First-principles data

Formula  Space group  Method  Remark  Result
BaBi2ZrO6  R-3  PET-OMat-S (machine-learned potential)  -  unit cell volume (hexagonal axes, Z = 3) 542.2 Å³
MgZn₂BeO₄  I-42m  r2SCAN  -  unit cell volume (16 atoms) 165.3 Å³; volume per atom 10.33 Å³
Ba₂TaMoO₆  Cmmm  r2SCAN  -  unit cell volume 549.6 Å³; number of formula units Z 4; volume per atom 13.74 Å³
LiSrAlN2  P21/c  r2SCAN  -  unit cell volume (Z = 4) 254.6 Å³
C14 TaMn₂  -  HSE06  -  unit cell volume (Z = 4) 192.2 Å³
NiPt  Pmmn  r2SCAN  -  unit cell volume 52.84 Å³; number of formula units Z 2
MgAl₂SiN₄  Pnma  r2SCAN+rVV10  -  unit cell volume 337.0 Å³; number of formula units Z 4
Ba₂OsBiO₆  R-3  r2SCAN  not the ground state  unit cell volume (hexagonal axes) 461.7 Å³; number of formula units Z 3
gamma-silver sulfide iodide  -  HSE06+D3  -  unit cell volume (hexagonal axes, Z = 3) 334.9 Å³
SnGeSeTe  R3m  PET-MAD-S 1.6 (machine-learned potential)  -  unit cell volume (hexagonal axes) 341.7 Å³; number of formula units Z 3; volume per atom 28.47 Å³
C7H2ClF3O2  P21/c  r2SCAN+rVV10  -  unit cell volume (60 atoms) 682.8 Å³
CdBeS₂  I-42d  r2SCAN+rVV10  -  unit cell volume 301.4 Å³; number of formula units Z 4; volume per atom 18.84 Å³
Y₂GaVO₆  P2₁/c  r2SCAN  -  unit cell volume (20 atoms) 221.8 Å³
BaIr2Al2  P4/nmm  r2SCAN  -  unit cell volume (10 atoms) 201.1 Å³
Nd₂CuO₄ (neodymium cuprate)  Fmmm  MACE-MPA-0 (machine-learned potential)  -  unit cell volume (Z = 4) 367.0 Å³
Ag (silver)  -  EAM (force field)  -  unit cell volume (4 atoms) 68.40 Å³; volume per atom 17.10 Å³
SrPd₃B  Imma  HSE06  -  unit cell volume 365.5 Å³; number of atoms in the cell 20
LaAg₂InO₂Se₂  P4mm  r2SCAN  -  unit cell volume 152.3 Å³; number of formula units Z 1
sulvanite copper niobium selenide  -  r2SCAN  -  unit cell volume (8 atoms) 181.6 Å³
La₄Bi₂O₆(SO₄)Se₂  Pc  r2SCAN  -  unit cell volume 686.7 Å³; number of atoms in the cell 38
SrZrO2S  P4mm  PBEsol  -  unit cell volume 90.02 Å³; number of atoms in the cell 5
ScPdZnSn  F-43m  r2SCAN+SOC  -  unit cell volume (Z = 4) 283.9 Å³
Fr₂NiH₄  I4/mmm  r2SCAN  -  unit cell volume (Z = 2) 340.7 Å³; volume per atom 24.34 Å³
ordered GaTe₀.₅Se₀.₅  P-6m2  LDA  -  unit cell volume (16 atoms) 425.5 Å³